DFT results

crystal  symmetry  system  theory  remark  calculated energy gap [eV]  experiment
CoCu8(110) surface  No. 139  10.6 Å thick  PBEsol  -  0.00  -
V2As4O15  No. 4  -  HSE06  -  3.73  -
GaAl3AsSb3  No. 160  -3% uniaxial strain parallel to [1-100]  r2SCAN+D4+SOC  -  0.39  -
C8H4BrNO3  No. 33  -  r2SCAN+rVV10  -  2.83  -
CSi11  No. 115  -  HSE06  -  0.44  -
V2WO8  No. 1  P1 atomic arrangement with 30% mixed pairs  r2SCANh  -  2.11  -
6-MnP4  P-1  -  HSE06  -  1.63  band gap 0.54 eV (triclinic 6-layer (6L), single crystal, 300 to 420 K, thermal gap, twice the resistivity activation energy, resistivity vs temperature)
CaRuO4  No. 88  (001) biaxial strain, ε = +1%  optB88-vdW  doubtful: the gap is so narrow that the bands may be crossed or inverted  0.11  -
K3SbS2Se2  No. 42  -  HSE06  -  2.91  -
BaMg2Cu2  No. 12  -  r2SCAN  -  0.00  -
V1.25Ga0.75O3  C2/c  random alloy  HSE06  -  2.51  -
CoV5(PO4)6  No. 1  -  HSE06  -  0.70  -
KSmP4O12  No. 15  -  r2SCAN  4f levels left out  6.28  -
Li2Ti2NiPdGa2  No. 115  -  HSE06  -  0.81  -
FrPu2Cl6  C2/m  -  HSE06  -  0.63  -
Sc2PtGa3  No. 69  -  r2SCAN  -  0.00  -
Cu2CrSiSe4  No. 31  (100) biaxial strain, ε = +2.4%  PBEsol  -  0.00  -
Ta2NbAsP2(110) surface  No. 38  9.5 Å thick  vdW-DF2  -  0.00  -
orthorhombic alpha-copper(I) thiocyanate  -  -  HSEsol  -  3.66  CuSCN (phase not stated): band gap 3.4 eV
Ca2Sn2S5  No. 36  -  HSE06  -  1.83  -
chalcopyrite copper gallium telluride  -  geometry from r2SCAN plus rVV10 nonlocal correlation  an optimally tuned hybrid with spin-orbit coupling  -  1.23  band gap 1.2 eV (chalcopyrite, 300 K)
Ba2NpO2N2  I4/mmm  -  r2SCAN  -  1.13  -
Cs2CuCl5  No. 107  -  HSE06  -  1.07  -
Ac2FeSnO6  No. 14  -  HSE06  -  2.62  -